DFT results

r²SCAN gives the titanium nickel phosphide TiNi2P2 (space group No. 139) a unit cell volume of 121.4 Å³ and a number of atoms in the cell of 10. HSE06 predicts that ZnSnBi2 intermetallic (space group No. 122) has a unit cell volume (16 atoms) of 557.0 Å³. HSEsol predicts that rock-salt calcium sulfide has a unit cell volume of 179.9 Å³, a number of atoms in the cell of 8 and a volume per atom of 22.49 Å³. r²SCAN gives Sc2Mg2Rh intermetallic (space group No. 139) a unit cell volume of 205.6 Å³ and a number of formula units Z of 2. PBEsol gives LiCrRu2 intermetallic (space group No. 225) a unit cell volume (Z = 4) of 191.9 Å³. r²SCAN gives the barium titanium tin oxide Ba2TiSnO6 (space group No. 123) a unit cell volume of 134.7 Å³, a number of formula units Z of 1 and a volume per atom of 13.47 Å³. AM05 gives the rubidium mercury indium selenide RbHg2InSe4 (space group No. 23) a unit cell volume (16 atoms) of 531.1 Å³ and a volume per atom of 33.20 Å³. PBEsol predicts that Al8P7As (space group F-43m) has a unit cell volume (64 atoms) of 1328 Å³. PET-MAD-S 1.6 (machine-learned potential) gives CsIn2ClBr2 (space group No. 139) a unit cell volume (12 atoms) of 463.2 Å³ and a volume per atom of 38.60 Å³. MACE-MPA-0 (machine-learned potential) gives the barium hafnium niobium oxide Ba3HfNb2O9 (space group No. 123) a unit cell volume of 217.8 Å³ and a number of atoms in the cell of 15. PET-OMat-S (machine-learned potential) predicts that Hf2W2CN3 (space group No. 187) has a unit cell volume of 89.81 Å³ and a number of formula units Z of 1. optB86b-vdW predicts that D022 tantalum trialuminide has a unit cell volume (Z = 2) of 126.3 Å³. r²SCAN predicts that the silver indium titanium sulfide AgInTiS3 (space group No. 63) has a unit cell volume of 518.6 Å³ and a number of atoms in the cell of 24. PBEsol gives TiTaGe2 (space group Pmm2) a unit cell volume (4 atoms) of 64.31 Å³ and a volume per atom of 16.08 Å³. r²SCAN gives HfTiSb (space group I4/mmm) a unit cell volume (12 atoms) of 241.6 Å³. PBEsol gives Ba2OI2 (space group No. 65) a unit cell volume of 350.1 Å³, a number of formula units Z of 2 and a volume per atom of 35.01 Å³. r²SCAN+rVV10 gives the bismuth iridium selenide Bi2IrSe5 (space group No. 10) a unit cell volume of 818.6 Å³, a number of formula units Z of 4 and a volume per atom of 25.58 Å³. MACE-MPA-0 (machine-learned potential) gives the iron nickel boride FeNi3B4 (space group No. 25) a unit cell volume of 63.19 Å³, a number of atoms in the cell of 8 and a volume per atom of 7.899 Å³. EAM (force field) predicts that Fe (space group Im-3m) has a unit cell volume (2 atoms) of 23.28 Å³. r²SCAN predicts that Cs6S2ICl (space group No. 187) has a unit cell volume of 517.3 Å³ and a number of atoms in the cell of 10. r²SCAN predicts that Rh3Zn2Al (space group Cmmm) has a unit cell volume of 317.6 Å³ and a number of formula units Z of 4. PBEsol gives K3SbTe4 (space group No. 217) a unit cell volume of 592.9 Å³, a number of formula units Z of 2 and a volume per atom of 37.05 Å³. r²SCAN predicts that WRh2Zn intermetallic (space group No. 139) has a unit cell volume (8 atoms) of 112.2 Å³. rev-vdW-DF2 gives defect stannite HgIn2Te4 a unit cell volume of 495.2 Å³ and a number of atoms in the cell of 14.